Simulation summary

Be(IO3)2 in C2/c
functional: r2SCAN+rVV10
electric field gradient (EFG) Vzz at beryllium nuclei: 0.106 ×10²¹ V/m²
ηQ(Be): 0.99
size of the Be NMR quadrupolar coupling CQ: 0.136 MHz
highest nuclear quadrupole resonance frequency of beryllium: 0.078 MHz
electric field gradient (EFG) Vzz at iodine nuclei: -59.2 ×10²¹ V/m²
ηQ(I): 0.06

hexagonal PtSn (10-10) on top of cubic GaAs (110)
functional: r2SCAN+rVV10
minimum atom–atom distance between film and substrate: 2.52 Å
potential step due to the interface dipole: -0.540 eV